Calculations on RbRuBrCl6 in P1 with r²SCAN+rVV10 yield a number of 3p electrons per chlorine atom in filled states of 5.3 and an occupied Cl 3p band center relative to the valence band maximum of -2.85 eV.

With HSE, we obtain for ScMnCuPt in F-43m a bulk modulus K of 119 GPa.

Calculations on ML GaSe in contact with Ir(100) with r²SCAN+rVV10 yield an unrelaxed W_sep of 1.188 J/m², an interfacial spacing of 2.327 Å, a work function Φ of the contact of 5.744 eV and a ΔE_vac on adding the sheet of -1.346 eV.

Calculations on electrons in the conduction band of W2Ba3O9 in R-3m with HSE06 + spin-orbit coupling yield a thermopower at 300 K for a doping level of 1e+18 cm⁻³ of -510 μV K⁻¹, a thermopower at 300 K for a doping level of 1e+19 cm⁻³ of -315 μV K⁻¹, a thermopower at 300 K for a doping level of 1e+20 cm⁻³ of -142 μV K⁻¹ and a thermopower at 300 K for a doping level of 1e+21 cm⁻³ of -36 μV K⁻¹.

Calculations on ZnIr4Sc3 in R-3m with r²SCAN yield a σ_abs/V for a small spherical nanoparticle in water at λ = 400–700 nm of 19 μm²/μm³ and a σ_abs/V for a small spherical nanoparticle in water at λ = 700–1350 nm of 5.3 μm²/μm³.

With r²SCAN+rVV10, we obtain for CrPSe3 in Pnma a hole effective mass along the b axis of 0.68 m_e, a m_h* along a of 0.68 m_e and a hole eff. mass (c direction) of 5.3 m_e.

Calculations on LiCaBi in Pnma (at 300 K) with r²SCAN+rVV10 yield a median mean free path (MFP) of heat-conducting phonons of 48 nm, a v_median of heat-carrying phonons of 1.8 km/s and a median lifetime of heat-carrying phonons of 25 ps.

Calculations on WMg2CuO6 in P1 with r²SCAN shifted to the HSE06 gap yield a refractive index in the long-wavelength limit of 2.01, a high-frequency dielectric constant ε_∞ of 4.05, a refractive index at 589 nm of 2.08, a zero-frequency electronic birefringence Δn(0) of 0.207, a birefringence Δn at 589 nm of 0.248 and an Abbe number V_d of 18.

Calculations on the (110) surface of Ta4WC5 in I4/mmm (8.8 Å film) with MS0 yield a WF of 3.6 eV.

Calculations on HfAu3NaTe4 in P-43m with r²SCAN0 yield a calculated E_g (direct) of 2.422 eV.

Calculations on the InGaP2(112) [zincblende (110)]/CdSnP2(110) interface, lattice match 3 with r²SCAN+rVV10 with HSE06 band edges (remark: not checked against measurements) yield a VBO (InGaP2 − CdSnP2) of -0.05 eV and a CBO (InGaP2 − CdSnP2) of 0.53 eV.

With r²SCAN, we obtain for Sr2CeHfO6 in P21/c a shortest Hf–O bond length of 2.09 Å, a shortest Ce–O bond length of 2.25 Å and a shortest Sr–O bond length of 2.51 Å.

With r²SCAN with HSE06 band edges, we obtain for Sc vacancy in Sc6TeO12 in R-3 (in the growth that favours it most) (remark: further charges may be stable) an E_form at the VBM (q = +3) of 1.97 eV, an E_form at the VBM (q = +2) of 2.85 eV, an E_form at the VBM (q = +1) of 4.05 eV, an E_form at the VBM (q = 0) of 5.61 eV, an E_form at the VBM (q = -1) of 7.43 eV and an E_form at the VBM (q = -2) of 9.31 eV.

Calculations on a W_Hf center in Hf18.18Si18.18N18.18O45.45 glass (at.%) (avg. over sites) with HSE (remark: this method missed its lab check in oxides; a learned potential made the glass; only 3 of 6 sites gave a value) yield a vertical (Franck–Condon) 0 → -1 transition level above the VBM of 4.28 eV and an E_c − E_vert(0→-1) of 0.23 eV.

With r²SCAN+rVV10, we obtain for a neutral Hf vacancy in Ba2HfS4 in I4/mmm (Hf-rich) a change in total magnetization of 0.0 Bohr magnetons.

With r²SCAN, we obtain for RhCoMnSb in F-43m a modulus of rigidity (G) of 70.7 GPa, a Young's modulus E of 187 GPa, a Poisson's coefficient ν of 0.32, a density of 9.58 g/cm3, a modulus of hydrostatic compression of 173 GPa and a universal anisotropy of 0.60.

Calculations on Sr2CuO2Br2 in I4/mmm with r²SCAN+rVV10 (remark: without LO-TO splitting) yield a top zone-centre optical mode of 498 cm⁻¹.

With r²SCAN+rVV10, we obtain for Li2IrCl6 (lithium hexachloroiridate(IV)) in R-3 a calculated energy gap of 0.0 eV.

Calculations on holes in SrAg2Te2 in P-3m1 with HSE06 + spin-orbit coupling yield a thermopower at 600 K for a doping level of 1e+18 cm⁻³ of 524 μV K⁻¹, a thermopower at 600 K for a doping level of 1e+19 cm⁻³ of 333 μV K⁻¹, a thermopower at 600 K for a doping level of 1e+20 cm⁻³ of 170 μV K⁻¹ and a thermopower at 600 K for a doping level of 1e+21 cm⁻³ of 54 μV K⁻¹.

With r²SCAN, we obtain for Sn3MgCa4 in I4/mcm a real part of the dielectric function at 633 nm of 12 and an optical dielectric constant (imaginary part, 633 nm) of 18.

With HSE12s, we obtain for CoCd6 in R-3 (remark: doubtful) an atomic volume of 21 Å³ per atom.

With r²SCAN, we obtain for Ca4Pd3Au in P4/mmm a Bader volume averaged over Ca sites of 13.6 Å^3, a Bader volume averaged over Pd sites of 30.0 Å^3 and a Bader volume averaged over Au sites of 32.1 Å^3.

Calculations on Sn3Eu5H in I4/mcm with r²SCAN (remark: metallic, and in good metals electrons carry most of the heat) yield a Pugh ratio (K/G) of 1.43, a compressional wave velocity of 3.22 km/s, a shear-wave speed c_s of 1.94 km/s, an average sound velocity of 2.14 km/s, a Θ_D of 206 K and a minimum lattice thermal conductivity of 0.41 W/(m K).

With r²SCAN + spin-orbit coupling, we obtain for electrons in the conduction band of AuAgBaSiTe4 in C2 (remark: The undoped crystal's own electrons and holes change the coefficient by 10 μV/K or more up to 10¹⁸ per cm³ at 300 K, up to 10¹⁹ at 600 K and up to 10²⁰ at 900 K, and the second set's often at heavier doping and lower temperature too. Those values, of which some even have their sign reversed, hang on the gap, and on giving electrons and holes the same relaxation time. r2SCAN usually makes a gap too narrow. HSE06 gives these bands a gap of 0.44 eV) a peak relaxation-time-normalized power factor at 600 K with S at least 100 μV K⁻¹ in absolute value of 10 ×10¹⁰ W/(m K² s) and a peak relaxation-time-normalized power factor at 900 K with S at least 100 μV K⁻¹ in absolute value of 16 ×10¹⁰ W/(m K² s).